Formula  Space group  Functional  Result
GaB3N2As2  Pmm2  rVV10  unit cell volume (Z = 1) 117.6 Å³
In2GaAs3  Imm2  PET-MAD-S 1.6+D3(BJ) (machine-learned potential)  unit cell volume (Z = 2) 312.7 Å³; volume per atom 26.06 Å³
Li2BeSiO4  Pc  r2SCAN+rVV10  unit cell volume (Z = 2) 139.4 Å³
Co2Pd2Ni3  Cm  SevenNet-l3i5 (machine-learned potential)  unit cell volume 171.7 Å³; number of formula units Z 2; volume per atom 12.26 Å³